compound, symmetry, functional, remark, result
SrNi4Sn12, Im-3, DFT (r2SCAN), -, conventional cell volume (34 atoms) 782.0 Å³
ErFe2B2, I4/mmm, DFT (r2SCAN), -, unit cell volume (10 atoms) 113.3 Å³; volume per atom 11.33 Å³
monoclinic SnCd₂GeP₂As₂, "C2, monoclinic", DFT (r2SCAN), -, cell volume 405.2 Å³; number of formula units Z 2
HgZrH6, R-3m, DFT (PBE), -, "cell volume V (hexagonal axes, Z = 3) 197.7 Å³; volume per atom 8.237 Å³"
monoclinic TaOI₃, "C2/m, monoclinic", rev-vdW-DF2, -, unit cell volume (20 atoms) 620.0 Å³; volume per atom 31.00 Å³
orthorhombic Ga₇Co₅Zr, "Imm2, orthorhombic", DFT (r2SCAN), -, unit cell volume (Z = 2) 352.6 Å³
tetragonal CrMn₄Si₃, "I4/mcm, tetragonal", DFT (PBEsol), -, unit cell volume 352.8 Å³; number of atoms in the cell 32
orthorhombic NbTa₂Li₃O₉, "Cmmm, orthorhombic", SevenNet-l3i5 (machine-learned potential), -, cell volume V (30 atoms) 376.2 Å³
orthorhombic AgCsO₂, "Pmmm, orthorhombic", DFT (r2SCAN), -, unit-cell volume (Z = 1) 78.71 Å³
orthorhombic BiReO₄, "Cmcm, orthorhombic", DFT (LDA), doubtful, volume of the unit cell 313.4 Å³; number of formula units Z 4
SrCo6As4, P-6m2, DFT (PBE), -, unit cell volume 151.5 Å³; number of atoms in the cell 11; volume per atom 13.77 Å³
monoclinic ZnBr₃, "C2, monoclinic", DFT (PBEsol), -, unit cell volume 522.9 Å³; number of formula units Z 4